First-principles data

Within HSE06 + spin-orbit coupling, hole transport in ordered Zr0.75Ti0.25O2 (space group I-42m) is found to have a Seebeck coefficient at 900 K and a carrier concentration of 1e+18 cm⁻³ of 848 μV/K, a Seebeck coefficient at 900 K and a carrier concentration of 1e+19 cm⁻³ of 649 μV/K, a Seebeck coefficient at 900 K and a carrier concentration of 1e+20 cm⁻³ of 451 μV/K and a Seebeck coefficient at 900 K and a carrier concentration of 1e+21 cm⁻³ of 256 μV/K. Within r2SCAN, Al4GaAu3La2 (space group P-4m2) is found to have a highest phonon energy ħω_max of 39 meV. F on O's site in scheelite-type BaWO4 (space group I41/a) (in the growth that favours it most) was studied in r2SCAN with HSE06 band edges, where its energy of formation for net charge +1 with the electron chemical potential at the VBM equals -2.54 eV, its energy of formation for net charge 0 with the electron chemical potential at the VBM equals 1.72 eV and its energy of formation for net charge -1 with the electron chemical potential at the VBM equals 6.70 eV. Within r2SCAN with HSE06 band edges, Al substituting for Be (Al_Be) in BeGeP2 (space group I-42d) (remark: further charges may be stable) is found to have an ε(0/1+) − Ev of 1.57 eV and an Ec − ε(0/1+) of 0.05 eV. tetragonal CuGaS2(101) with a zircon-type TbAsO4(100) overlayer was studied in r2SCAN+rVV10 with HSE06 band edges (remark: 4f levels left out), where its VBO (TbAsO4 − CuGaS2) equals -3.64 eV and its CBO (TbAsO4 − CuGaS2) equals 0.174 eV. alpha-U2N3 was studied in r2SCAN, where its volume magnetization μ0M equals 0.45 T and its spin polarization at EF equals 100 %. Rh3CaGe2 (space group P6/mmm) was studied in r2SCAN, where its real permittivity ε′ at 633 nm equals -6.0 and its ε2 at 633 nm equals 20. Within r2SCAN, Ga2CoZr3Hf3 (space group P-62m) is found to have a mean-field transition temperature TMF of 12 K and a magnon bandwidth W of 45 meV.